First-principles data

Task: estimate the r2SCAN+rVV10 result for tetragonal CaAu2F12 (P-4m2).
Answer: calcium electric field gradient (V_zz) -0.59 ×10²¹ V/m², η of the EFG at Ca 0.00, magnitude of the Ca quadrupole coupling constant 0.578 MHz and maximum calcium nuclear quadrupole resonance (NQR) frequency 0.124 MHz